theta-TaN by RPBE -> cell volume 22.16 Å³, number of atoms in the cell 2
Sn7InPd6 in Cm, #8 by PET-OMAD-S (machine-learned potential) -> volume of the conventional unit cell 578.2 Å³, number of atoms in the cell 28
ScBN2 in P-6m2 by rev-vdW-DF2 -> conventional cell volume (Z = 1) 43.82 Å³
NbMo2VO8 in Cmm2, #35 by PBE -> unit cell volume 265.7 Å³, number of atoms in the cell 24
SnGe2 in I4/mmm by MACE-MPA-0 (machine-learned potential) (remark: doubtful: it relaxed to a cell whose proportions differ from the given one's by over 8%) -> unit cell volume (Z = 2) 133.7 Å³, volume per atom 22.29 Å³
InSrBaSbO6 in F-43m, #216 by mBEEF -> unit cell volume (Z = 4) 560.8 Å³
Al4CuAu in Cccm, #66 by EAM (force field) -> volume of the conventional unit cell 414.2 Å³, number of atoms in the cell 24, volume per atom 17.26 Å³
NbHf2Te6 in P-31c, #163 by rev-vdW-DF2 -> unit cell volume 509.8 Å³, number of atoms in the cell 18